First-principles data

DFT (r2SCAN) gives Cs2NaInI4 (space group P2/m, monoclinic) (biaxial ε_∥ = +1%, (001) plane) a d_max from In to its first coordination shell of 3.529 Å and a (001) out-of-plane strain of -1.181 %.